monoclinic MoBr$_{4}$ (C2/m), +1.6% uniaxial strain along [001] by PBEsol+DMFT => electronic heat capacity coefficient γ 23.785 mJ/(mol K²)
orthorhombic Ba$_{3}$PtS$_{2}$ (Immm) by r²SCAN+rVV10 => isochoric heat capacity (50 K) 75.6 J/(mol K), isochoric heat capacity (100 K) 118.8 J/(mol K), isochoric heat capacity (200 K) 140.4 J/(mol K), isochoric heat capacity (298 K) 145.2 J/(mol K), isochoric heat capacity (600 K) 148.8 J/(mol K), isochoric heat capacity (1000 K) 149.4 J/(mol K)
hexagonal KSi$_{2}$O$_{3}$N (P6$_{3}$22) by r²SCAN, harmonic, at constant volume => harmonic heat capacity at 298 K by r2SCAN 113.4 J/(mol K)
monoclinic LuCu$_{6}$Ta$_{7}$O$_{22}$ (C2) by r²SCAN+U, harmonic, at constant volume => harmonic heat capacity at 298 K by r2SCAN+U 695 J/(mol K)